- Au3Zr2 (P4/nmm, tetragonal): hybrid DFT (HSE06) average DOS within approximately ±0.2 eV of the Fermi level 0.312 states/eV per atom
- C6H6N2OS2 (P21): hybrid DFT (HSE06) calculated min. direct gap 2.67 eV, calculated electronic band gap Eg with SOC included 2.65 eV
- Ti2TaSiC4 (P3m1, trigonal), uniaxial strain ε = -2.4% along [0001]: HSEsol average volume per atom 12 Å^3/atom
- GeSi2O6 (C2/c, monoclinic): DFT (r2SCAN) average volume per atom 14 Å^3/atom
- NpCa6O8 (Fm-3m, cubic): r²SCAN+U closest Np–O contact distance 2.23 Å, closest Ca–O contact distance 2.42 Å
- Ca3AuN (R-3c): DFT (r2SCAN) mass density 4.96 g cm⁻³, energy of cohesion 3.74 eV/atom, N(EF) 0.525 per eV per atom
- InGeS3 (C2/m, monoclinic), at T = 600 K: r²SCAN+rVV10 percentage ratio of third-order to harmonic forces under classical thermal sampling 25, percent of heat-carrying phonon scattering due to four-phonon processes 21, percentage contribution of tunneling to thermal conductivity 15
- tetragonal cesium perrhenate (I4_1/amd, tetragonal), (001) surface plane, film 11.0 angstroms in thickness: SevenNet-0 (machine-learned potential) surface formation energy 0.1 J/m²
- HfZnSr2S5 (Cmc2_1, orthorhombic), electrons in the conduction band: r²SCAN + spin-orbit coupling S (600 K, doping 1e+18 cm⁻³) -572 uV/K, S (600 K, doping 1e+19 cm⁻³) -375 uV/K, S (600 K, doping 1e+20 cm⁻³) -184 uV/K, S (600 K, doping 1e+21 cm⁻³) -39 uV/K
- Ni3Nb2Si (R-3m, rhombohedral): DFT (r2SCAN) magnetic Curie temperature 395 K, mean-field transition temperature TMF 499 K, Curie–Weiss temperature 489 K, width of the magnon spectrum 671 meV
- AlGa3Zn4Ca2 (C222, orthorhombic), Pb-on-Ga substitution (Pb_{Ga}) (5-fold site), 1 of 9 replaced: hybrid DFT (HSE06) average DOS within approximately ±0.4 eV of the Fermi level 0.285 states/eV per atom
- TiAl (Fd-3m): r²SCAN+SOC total magnetic moment per atom 0.7 Bohr magnetons per atom
- AuBS2 (C2/c, monoclinic): r²SCAN+rVV10 B quadrupolar coupling magnitude 0.211 MHz, S-site Vzz -11.4 ×10²¹ V/m², (Vxx − Vyy)/Vzz at the S site 0.10
- bixbyite yttrium oxide, Al–vacancy complex (Al_{Y}–V_{Y}): hybrid DFT (HSE06) (remark: the host may rearrange around Al_Y–v_Y(0)) μ_spin(q = 0) 1 Bohr magnetons
- NiZn2O3 (P-3m1, trigonal): r²SCAN+U, by a search for non-collinear orders total magnetic moment allowing for noncollinear order 0.00 μB per formula unit
- germanium disulfide (Fd-3m, cubic): r²SCAN+rVV10 shear modulus 42 GPa, E-modulus 102 GPa; vs expt.: GeS2 (amorphous): shear modulus 6.06 GPa (glass, listed for glass transition range), Young's modulus 20 GPa
- tetragonal Pb2CsBr5, using the r2SCAN-rVV10 relaxed structure: HISS calculated min. direct gap 4.44 eV
- GeNb3O6 (P6_3/mcm, hexagonal): DFT (r2SCAN) O quadrupolar coupling magnitude 1.68 MHz, highest NQR transition frequency for O 0.458 MHz
- TaPa2LiO8 (Cmmm, orthorhombic): DFT (r2SCAN) me* along c 5.0 m0, electron effective mass along the a axis 5.6 m0, me* along b 6.1 m0
- Zn3Au4 (Im-3m, cubic): DFT (r2SCAN) 400–700 nm absorption cross section per volume of a sphere in water in the small-particle limit 21 μm²/μm³, 700–1350 nm absorption cross section per volume of a sphere in water in the small-particle limit 1.2 μm²/μm³
- NiTa7 (Im-3m, cubic): DFT (PBEsol) unit-cell parameter a 6.446 Å, mass density 16.43 g cm⁻³, mean nearest-neighbour distance 2.791 Å
- GdTeO3Br (Pnma, orthorhombic): hybrid DFT (HSE06) calculated energy gap 5.0 eV
- Tl2Ga2S3Te (P3m1), at 0.5 GPa: rVV10 softest optical mode frequency at q = 0 (negative if unstable) 17.43 cm-1
- Zn2Ni9Cr (P4/mmm, tetragonal): DFT (r2SCAN) Cr 3d projected DOS at the Fermi level (states/eV per Cr atom) 0.97, Ni 3d projected DOS at the Fermi level (states/eV per Ni atom) 0.72, Zn 3d projected DOS at the Fermi level (states/eV per Zn atom) 0.015